We ran PBEsol on Sn$_{3}$Hg$_{3}$S$_{2}$Te$_{4}$ (space group Pm, #6) and found that its unit cell volume is 326.1 Å³ and its number of formula units Z is 1.
We ran PBEsol on InGaO3 (space group R3) and found that its volume of the unit cell (hexagonal axes, Z = 6) is 348.0 Å³.
When β-TiIr (space group Pm$\bar{3}$m, #221) is calculated with HISS, the conventional cell volume is 29.30 Å³, the number of atoms in the cell is 2 and the volume per atom is 14.65 Å³.
When NbMo$_{2}$Pt (space group P4$_{2}$/mmc, #131) is calculated with MACE-MPA-0 (machine-learned potential), the cell volume V is 129.3 Å³ and the number of formula units Z is 2.
When YGaC (space group Cmcm, #63) is calculated with r2SCAN, the unit cell volume (Z = 4) is 192.2 Å³.
We ran PBEsol+D3(BJ) on CsRbMgCdSb2 (space group Pmm2) and found that its volume of the unit cell is 192.5 Å³, its number of formula units Z is 1 and its volume per atom is 32.08 Å³.
When CaMgCu (space group Pnma, #62) is calculated with r2SCAN+rVV10, the cell volume V is 268.6 Å³ and the number of atoms in the cell is 12.
We ran r2SCAN on ScPd$_{6}$Sb (space group P4/mmm, #123) and found that its conventional cell volume (8 atoms) is 127.3 Å³.